At the r²SCAN level, ZrPa2Sr3N6 (space group C2/m, no. 12) shows a Pa 6d orbital occupancy per atom of 2.0, a Pa 6d-band center vs. E_F (occupied states) of -4.19 eV, a Pa 5f orbital occupancy per atom of 1.5, a Pa 5f-band center vs. E_F (occupied states) of -2.83 eV, a Zr 4d orbital occupancy per atom of 2.2 and a Zr 4d-band center vs. E_F (occupied states) of -3.56 eV.
At the r²SCAN level, K2Th(BO3)2 (space group R-3m) shows a K 3p orbital occupancy per atom of 6.0, a VBM-referenced center of mass of the occupied K 3p partial DOS of -12.16 eV, a Th 6d orbital occupancy per atom of 1.4, a VBM-referenced center of mass of the occupied Th 6d partial DOS of -3.46 eV, a Th 5f orbital occupancy per atom of 0.7 and a VBM-referenced center of mass of the occupied Th 5f partial DOS of -2.30 eV.
According to r²SCAN, AgNi3CaB (space group P6/mmm, no. 191) has a Ni 3d orbital occupancy per atom of 8.9, a Ni 3d-band center vs. E_F (occupied states) of -1.93 eV, an Ag 4d orbital occupancy per atom of 9.8, an Ag 4d-band center vs. E_F (occupied states) of -5.17 eV, a B 2p orbital occupancy per atom of 2.8 and a B 2p-band center vs. E_F (occupied states) of -4.34 eV.
At the r²SCAN level, InCd2Pd3 (space group Cmmm, no. 65) shows an In 5p orbital occupancy per atom of 2.4 and an In 5p-band center vs. E_F (occupied states) of -3.54 eV.
At the r²SCAN level, Sc3Ru3Ga2B (space group P-62m) shows a Ga 4p orbital occupancy per atom of 2.4, a Ga 4p-band center vs. E_F (occupied states) of -2.27 eV, a B 2p orbital occupancy per atom of 2.5 and a B 2p-band center vs. E_F (occupied states) of -3.51 eV.
According to r²SCAN, Sn2PdLa8 (space group C2/m, no. 12) has a La 5d orbital occupancy per atom of 2.2, a La 5d-band center vs. E_F (occupied states) of -1.31 eV, a La 4f orbital occupancy per atom of 0.1, a La 4f-band center vs. E_F (occupied states) of -1.11 eV, a Pd 4d orbital occupancy per atom of 9.2 and a Pd 4d-band center vs. E_F (occupied states) of -3.53 eV.
At the r²SCAN level, Rh7Mg4As6 (space group Im-3m, no. 229) shows a Rh 4d orbital occupancy per atom of 8.4, a Rh 4d-band center vs. E_F (occupied states) of -3.02 eV, an As 4s orbital occupancy per atom of 1.6, an As 4s-band center vs. E_F (occupied states) of -12.21 eV, an As 4p orbital occupancy per atom of 3.7 and an As 4p-band center vs. E_F (occupied states) of -4.64 eV.
At the r²SCAN level, LaCN2F (space group Cmcm, no. 63) shows a N 2p orbital occupancy per atom of 3.8, a VBM-referenced center of mass of the occupied N 2p partial DOS of -3.28 eV, a F 2p orbital occupancy per atom of 5.6 and a VBM-referenced center of mass of the occupied F 2p partial DOS of -3.79 eV.
According to r²SCAN, Na2S2O8 (space group P-1, no. 2) has a S 3p orbital occupancy per atom of 1.3, a VBM-referenced center of mass of the occupied S 3p partial DOS of -6.01 eV, an O 2p orbital occupancy per atom of 4.7 and a VBM-referenced center of mass of the occupied O 2p partial DOS of -3.00 eV.
According to r2SCAN+rVV10, C12H14N4O5 (space group P-1, no. 2) has a C 2p orbital occupancy per atom of 2.5, a VBM-referenced center of mass of the occupied C 2p partial DOS of -5.65 eV, a H 1s orbital occupancy per atom of 0.5, a VBM-referenced center of mass of the occupied H 1s partial DOS of -7.18 eV, an O 2p orbital occupancy per atom of 4.8 and a VBM-referenced center of mass of the occupied O 2p partial DOS of -4.64 eV.
At the r²SCAN level, InZrSc4 (space group Pmmm, no. 47) shows an In 5p orbital occupancy per atom of 2.7 and an In 5p-band center vs. E_F (occupied states) of -2.05 eV.
At the r²SCAN level, Cr2Zn9Ga3 (space group P-3m1) shows a Cr 3d orbital occupancy per atom of 5.6, a Cr 3d-band center vs. E_F (occupied states) of -1.94 eV, a Zn 3d orbital occupancy per atom of 10, a Zn 3d-band center vs. E_F (occupied states) of -7.71 eV, a Ga 4s orbital occupancy per atom of 1.2 and a Ga 4s-band center vs. E_F (occupied states) of -6.78 eV.
According to r2SCAN+rVV10, YbTl3Se3 (space group P2_1/m, no. 11) has a Tl 6s orbital occupancy per atom of 1.8, a Tl 6s-band center vs. E_F (occupied states) of -4.45 eV, a Tl 6p orbital occupancy per atom of 1.1, an Yb 5d orbital occupancy per atom of 1.9, an Yb 4f orbital occupancy per atom of 13.3 and an Yb 4f-band center vs. E_F (occupied states) of -1.47 eV.
At the r2SCAN+U level, ZnCoPO5H (space group P-1, no. 2) shows a P 3p orbital occupancy per atom of 1.0, a VBM-referenced center of mass of the occupied P 3p partial DOS of -5.98 eV, an O 2p orbital occupancy per atom of 5.2 and a VBM-referenced center of mass of the occupied O 2p partial DOS of -3.91 eV.
According to r²SCAN, Zn2GeO4 (space group P4_122, no. 91) has an O 2p orbital occupancy per atom of 5.2 and a VBM-referenced center of mass of the occupied O 2p partial DOS of -3.16 eV.
According to r²SCAN, La5Cu2Ge (space group I4/mcm) has a Ge 4s orbital occupancy per atom of 1.4, a Ge 4s-band center vs. E_F (occupied states) of -7.94 eV, a Ge 4p orbital occupancy per atom of 3.0 and a Ge 4p-band center vs. E_F (occupied states) of -1.79 eV.
According to r²SCAN, In3ZnMg3 (space group Cmmm, no. 65) has a Zn 3d orbital occupancy per atom of 10, a Zn 3d-band center vs. E_F (occupied states) of -7.62 eV, an In 5s orbital occupancy per atom of 1.5, an In 5s-band center vs. E_F (occupied states) of -5.41 eV, an In 5p orbital occupancy per atom of 2.7 and an In 5p-band center vs. E_F (occupied states) of -2.94 eV.
According to r²SCAN, 2-MnP4 (space group P-1, no. 2) has a Mn 3d orbital occupancy per atom of 6.2, a VBM-referenced center of mass of the occupied Mn 3d partial DOS of -1.90 eV, a P 3p orbital occupancy per atom of 3.4 and a VBM-referenced center of mass of the occupied P 3p partial DOS of -5.00 eV.
According to r²SCAN, Zr5Sc4 (space group I4/mmm, no. 139) has a Sc 3d orbital occupancy per atom of 1.8, a Sc 3d-band center vs. E_F (occupied states) of -1.06 eV, a Zr 4d orbital occupancy per atom of 3.2 and a Zr 4d-band center vs. E_F (occupied states) of -1.23 eV.
At the r2SCAN+rVV10 level, C10H18N2O6 (space group P2_1, no. 4) shows a N 2p orbital occupancy per atom of 4.0 and a VBM-referenced center of mass of the occupied N 2p partial DOS of -6.74 eV.
At the r²SCAN level, TaV2Fe3 (space group P4/mmm) shows a Ta 5d orbital occupancy per atom of 4.1, a Ta 5d-band center vs. E_F (occupied states) of -2.61 eV, a V 3d orbital occupancy per atom of 3.9, a V 3d-band center vs. E_F (occupied states) of -2.39 eV, a Fe 3d orbital occupancy per atom of 6.8 and a Fe 3d-band center vs. E_F (occupied states) of -2.71 eV.
At the r2SCAN+rVV10 level, C16H14BrCuN2O (space group P-1, no. 2) shows a C 2p orbital occupancy per atom of 2.7, a VBM-referenced center of mass of the occupied C 2p partial DOS of -5.99 eV, an O 2p orbital occupancy per atom of 4.6, a VBM-referenced center of mass of the occupied O 2p partial DOS of -5.05 eV, a Br 4p orbital occupancy per atom of 5.6 and a VBM-referenced center of mass of the occupied Br 4p partial DOS of -3.13 eV.
At the r²SCAN level, Ti2BaF11 (space group Ima2, no. 46) shows a Ba 5p orbital occupancy per atom of 6.0, a VBM-referenced center of mass of the occupied Ba 5p partial DOS of -8.22 eV, a Ti 3d orbital occupancy per atom of 1.7, a VBM-referenced center of mass of the occupied Ti 3d partial DOS of -2.82 eV, a F 2p orbital occupancy per atom of 5.5 and a VBM-referenced center of mass of the occupied F 2p partial DOS of -1.73 eV.
According to r²SCAN, PdAu3Ga2 (space group C2/m) has a Pd 4d orbital occupancy per atom of 9.3, a Pd 4d-band center vs. E_F (occupied states) of -3.55 eV, an Au 5d orbital occupancy per atom of 9.7, an Au 5d-band center vs. E_F (occupied states) of -4.73 eV, a Ga 4s orbital occupancy per atom of 1.2 and a Ga 4s-band center vs. E_F (occupied states) of -6.96 eV.
According to r²SCAN, Ga3Mg4 (space group P-3, no. 147) has a Ga 4s orbital occupancy per atom of 1.4, a Ga 4s-band center vs. E_F (occupied states) of -6.42 eV, a Ga 4p orbital occupancy per atom of 3.1 and a Ga 4p-band center vs. E_F (occupied states) of -2.88 eV.
At the r²SCAN level, Ni3Y2B6 (space group Cmmm, no. 65) shows an Y 4d orbital occupancy per atom of 2.0, an Y 4d-band center vs. E_F (occupied states) of -3.72 eV, a Ni 3d orbital occupancy per atom of 8.7, a Ni 3d-band center vs. E_F (occupied states) of -2.61 eV, a B 2p orbital occupancy per atom of 2.6 and a B 2p-band center vs. E_F (occupied states) of -4.22 eV.
At the r²SCAN level, InNi4Yb7Ge12 (space group P4/m, no. 83) shows a Ge 4p orbital occupancy per atom of 2.7 and a Ge 4p-band center vs. E_F (occupied states) of -3.08 eV.
At the r²SCAN level, VAg7F12 (space group R-3, no. 148) shows an Ag 4d orbital occupancy per atom of 9.9, a VBM-referenced center of mass of the occupied Ag 4d partial DOS of -1.55 eV, a V 3d orbital occupancy per atom of 2.7, a VBM-referenced center of mass of the occupied V 3d partial DOS of -5.82 eV, a F 2p orbital occupancy per atom of 5.6 and a VBM-referenced center of mass of the occupied F 2p partial DOS of -4.67 eV.
According to r2SCAN+rVV10, CeNa2GeTe4 (space group P2/m, no. 10) has a Te 5s orbital occupancy per atom of 1.7, a VBM-referenced center of mass of the occupied Te 5s partial DOS of -10.37 eV, a Te 5p orbital occupancy per atom of 4.6 and a VBM-referenced center of mass of the occupied Te 5p partial DOS of -1.79 eV.
According to r2SCAN+rVV10, CuCs5PoO2 (space group P4/mmm, no. 123) has an O 2p orbital occupancy per atom of 5.3 and a VBM-referenced center of mass of the occupied O 2p partial DOS of -2.19 eV.
At the r²SCAN level, Al4Pt3MgLa2 (space group P-4m2, no. 115) shows a La 5d orbital occupancy per atom of 2.2, a La 5d-band center vs. E_F (occupied states) of -2.30 eV, a La 4f orbital occupancy per atom of 0.2, a La 4f-band center vs. E_F (occupied states) of -1.86 eV, a Pt 5d orbital occupancy per atom of 9.0 and a Pt 5d-band center vs. E_F (occupied states) of -3.61 eV.
According to r2SCAN+U, VInF6 (space group Fm-3m, no. 225) has a F 2p orbital occupancy per atom of 5.6 and a VBM-referenced center of mass of the occupied F 2p partial DOS of -4.59 eV.